First-principles data

r²SCAN+U predicts that monoclinic AuV3O6 (gold vanadium oxide) (P2/m) (remark: the magnetic order is undecided) has a magnetic moment of 0.00 μB/formula unit.